Simulation summary

strontium thioaluminate in Cccm, orthorhombic, (023) face, terminated by AlS over S, from the bulk band edges / HSE06 / valence band maximum below the vacuum level: 6.95 eV
Sr2TiO9P2 in Cc, monoclinic, Ti self-interstitial / r2SCAN with HSE06 band edges (remark: further charges may be stable) / spectral width of the emission at T = 300 K (h⁺ capture, initial q = +3): 0.71 eV
K2H2Po in C2/c, monoclinic / r2SCAN+rVV10 shifted to the HSE06 gap / RI (long-wavelength limit): 1.97 / optical permittivity ε_opt: 3.89 / index of refraction at 589 nm: 2.10 / long-wavelength birefringence: 0.042 / 589 nm birefringence: 0.058 / Abbe number V_d: 9.5
FeHfP in Pnma, orthorhombic / r²SCAN / hafnium 5d density of states at the Fermi energy per eV per hafnium atom: 0.41 / iron 3d density of states at the Fermi energy per eV per iron atom: 0.61 / phosphorus 3p density of states at the Fermi energy per eV per phosphorus atom: 0.071
Rh3TeBr7 in P3m1 / HSE06 / computed minimum vertical gap between the valence and conduction bands: 2.19 eV / computed E_g (with SOC): 2.06 eV / computed smallest direct gap including spin–orbit coupling (SOC): 2.12 eV
ZnMoPoO6 in P21212 / r2SCAN+rVV10 / effective hole mass parallel to b: 2.6 m0 / c-axis hole mass m_h,c: 3.2 m0 / a-axis hole effective mass: 4.2 m0
Zn2Ir4ZrHf in P4/mmm, tetragonal / r²SCAN / Hf 5d orbital occupancy per atom: 3.1 / E_F-referenced center of mass of the occupied Hf 5d partial DOS: -3.82 eV / Zr 4d orbital occupancy per atom: 3.1 / E_F-referenced center of mass of the occupied Zr 4d partial DOS: -3.72 eV / Ir 5d orbital occupancy per atom: 8.1 / E_F-referenced center of mass of the occupied Ir 5d partial DOS: -3.34 eV
Ru2LaP2 in I4/mmm, tetragonal / r²SCAN / ħω_p,a: 3.9 eV / plasma energy along the c axis: 5.2 eV
Pb3CdZr5 in P6_3/mcm, hexagonal / HSEsol / computed band gap: 0.00 eV
Sn2Au2LaBa in P-3m1, trigonal / r²SCAN / bulk modulus under hydrostatic loading: 49.6 GPa
CdSiP2 in I-42d / r2SCAN with spin–orbit coupling / electrical conductivity per relaxation time σ/τ of the undoped material at 900 K: 0.00028 ×10¹⁸ per Ω m s
VKCl6 in R-3, rhombohedral / r²SCAN / lowest optical phonon frequency at Γ (imaginary shown as negative): 46.13 cm⁻¹